{"compound": "tin antimonide SnSb", "space_group": "R3m", "system": "at the lattice parameters of BiSb", "method": "r²SCAN", "min. optical phonon freq. at Γ (imag. as negative) [cm-1]": 102.4}
{"compound": "VCrPd", "space_group": "P4/nmm", "method": "r²SCAN", "formation energy [eV/atom]": -0.11}